Calculated properties

Crystal & Symmetry & Functional & Result & experiment \\
\hline
orthorhombic Y3RhZn2 & Cmmm & r2SCAN & ρ (I ∥ a) at 300 K 39 micro-ohm cm; b-axis resistivity at 300 K 40 micro-ohm cm; resistivity ρ_c at T = 300 K 44 micro-ohm cm & - \\
orthorhombic Sc2ZrN3 & Immm & r2SCAN & ρ (I ∥ a) at 300 K 11 micro-ohm cm; b-axis resistivity at 300 K 10 micro-ohm cm; resistivity ρ_c at T = 300 K 12 micro-ohm cm & - \\
orthorhombic Mn2CoIn & Imm2 & PBEsol & ρ (I ∥ a) at 300 K 110 micro-ohm cm; b-axis resistivity at 300 K 55 micro-ohm cm; resistivity ρ_c at T = 300 K 310 micro-ohm cm & - \\
tetragonal Zr2CuSb3 & P-4m2 & PBEsol + spin-orbit coupling & ρ (I ∥ a) at 300 K 34 micro-ohm cm; resistivity ρ_c at T = 300 K 130 micro-ohm cm & - \\
tetragonal Hf4GaGe & I422 & PBEsol + spin-orbit coupling & ρ (I ∥ a) at 300 K 44 micro-ohm cm; resistivity ρ_c at T = 300 K 22 micro-ohm cm & - \\
tetragonal BaPtSn3 & I4mm & PBEsol + spin-orbit coupling & ρ (I ∥ a) at 300 K 21 micro-ohm cm; resistivity ρ_c at T = 300 K 28 micro-ohm cm & - \\
Zr6Bi2P & P-62m & PBEsol + spin-orbit coupling & ρ (I ∥ a) at 300 K 220 micro-ohm cm; resistivity ρ_c at T = 300 K 97 micro-ohm cm & - \\
orthorhombic LaPtSi2 & Cmcm & r2SCAN & ρ (I ∥ a) at 300 K 16 micro-ohm cm; b-axis resistivity at 300 K 34 micro-ohm cm; resistivity ρ_c at T = 300 K 16 micro-ohm cm & - \\
hexagonal Y3Mg3RhCuZn & P-6 & r2SCAN & ρ (I ∥ a) at 300 K 67 micro-ohm cm; resistivity ρ_c at T = 300 K 28 micro-ohm cm & - \\
YPt2Sn & P63/mmc & r2SCAN & ρ (I ∥ a) at 300 K 13 micro-ohm cm; resistivity ρ_c at T = 300 K 40 micro-ohm cm & - \\
tetragonal VW4Si10 & I4/mmm & r2SCAN & ρ (I ∥ a) at 300 K 18 micro-ohm cm; resistivity ρ_c at T = 300 K 38 micro-ohm cm & - \\
tetragonal YRh2Si2 & I4/mmm & r2SCAN & ρ (I ∥ a) at 300 K 26 micro-ohm cm; resistivity ρ_c at T = 300 K 12 micro-ohm cm & - \\
Ta2V3Si & P63/mmc & r2SCAN & ρ (I ∥ a) at 300 K 96 micro-ohm cm; resistivity ρ_c at T = 300 K 51 micro-ohm cm & - \\
tetragonal TiTaC2 & P4/mmm & r2SCAN & ρ (I ∥ a) at 300 K 15 micro-ohm cm; resistivity ρ_c at T = 300 K 14 micro-ohm cm & - \\
Hf2ZrN2 & R-3m & PBEsol + spin-orbit coupling & ρ (I ∥ a) at 300 K 57 micro-ohm cm; resistivity ρ_c at T = 300 K 31 micro-ohm cm & - \\
B11 TiAu & - & r2SCAN & ρ (I ∥ a) at 300 K 13 micro-ohm cm; resistivity ρ_c at T = 300 K 32 micro-ohm cm & - \\
orthorhombic MgNiGa2 & Cmcm & r2SCAN & ρ (I ∥ a) at 300 K 9.0 micro-ohm cm; b-axis resistivity at 300 K 18 micro-ohm cm; resistivity ρ_c at T = 300 K 8.7 micro-ohm cm & - \\
tetragonal Nb3B2 & P4/mbm & r2SCAN & ρ (I ∥ a) at 300 K 11 micro-ohm cm; resistivity ρ_c at T = 300 K 6.4 micro-ohm cm & resistivity 45 μΩ cm (300 K) \\
ScAu3 & Pmmn & PBEsol + spin-orbit coupling & ρ (I ∥ a) at 300 K 14 micro-ohm cm; b-axis resistivity at 300 K 19 micro-ohm cm; resistivity ρ_c at T = 300 K 24 micro-ohm cm & - \\
hexagonal Mg4RhPtSi2 & P-6m2 & r2SCAN & ρ (I ∥ a) at 300 K 5.4 micro-ohm cm; resistivity ρ_c at T = 300 K 220 micro-ohm cm & - \\
RhGe4 & P3121 & r2SCAN & ρ (I ∥ a) at 300 K 180 micro-ohm cm; resistivity ρ_c at T = 300 K 73 micro-ohm cm & - \\
hexagonal tantalum disilicide & - & PBEsol + spin-orbit coupling & ρ (I ∥ a) at 300 K 41 micro-ohm cm; resistivity ρ_c at T = 300 K 24 micro-ohm cm & resistivity 40.1 μΩ cm (CrSi2 type, single crystal, in the basal plane, 298 K), resistivity 20.2 μΩ cm (single crystal, along c, 293 K) \\
tetragonal Hf2Al & I4/mcm & r2SCAN & ρ (I ∥ a) at 300 K 66 micro-ohm cm; resistivity ρ_c at T = 300 K 30 micro-ohm cm & - \\
CrB-type YSi & Cmcm & r2SCAN & ρ (I ∥ a) at 300 K 72 micro-ohm cm; b-axis resistivity at 300 K 38 micro-ohm cm; resistivity ρ_c at T = 300 K 12 micro-ohm cm & resistivity 51 μΩ cm (293 K) \\